First-principles data

We ran DFT-r2SCAN on ScFeCo2 (space group R-3m) and found that its total magnetic moment is 4.87 μB per formula unit.

When AgAu2BiO (space group Imma) is calculated with r²SCAN+rVV10, the total magnetic moment per formula unit is 0.00 μB.